DFT results

compound & space group & theory & film's extinction coefficient k at 365 nm & film's refractive index n at 365 nm \\
\hline
tetragonal WO2 (tungsten(IV) oxide) & P4_2/mnm & r2SCAN+U, with independent particles & 0.12 & 1.99 \\
orthorhombic YTiO3 & - & r2SCAN with the gap of HSE06, with independent particles & 1.20 & 0.89 \\